DFT results

Calculations on LaNi4Sn2 (space group I4/mcm) with r2SCAN yield a plasma frequency of 3.07 eV, a rms Fermi velocity of 3.32 ×10⁵ m/s, a resistivity times mean free path of 18.3 ×10⁻¹⁶ Ω m², a lowest plasma frequency of 2.79 eV, a highest plasma frequency of 3.56 eV and a resistivity times mean free path along best axis of 14.1 ×10⁻¹⁶ Ω m². Calculations on Zn4Ga (space group R-3m) with r2SCAN yield a plasma frequency of 10.40 eV, a rms Fermi velocity of 15.0 ×10⁵ m/s, a resistivity times mean free path of 7.11 ×10⁻¹⁶ Ω m², a lowest plasma frequency of 8.80 eV, a highest plasma frequency of 11.12 eV and a resistivity times mean free path along best axis of 6.44 ×10⁻¹⁶ Ω m². With r2SCAN, we obtain for Y3AuAl3 (space group C2/m) a plasma frequency of 2.54 eV, a rms Fermi velocity of 3.04 ×10⁵ m/s, a resistivity times mean free path of 25.3 ×10⁻¹⁶ Ω m², a lowest plasma frequency of 1.85 eV, a highest plasma frequency of 3.17 eV and a resistivity times mean free path along best axis of 17.6 ×10⁻¹⁶ Ω m². Calculations on Pd2PtSn (space group F-43m, No. 216) with r2SCAN yield a plasma frequency of 7.08 eV, a rms Fermi velocity of 8.79 ×10⁵ m/s and a resistivity times mean free path of 8.64 ×10⁻¹⁶ Ω m².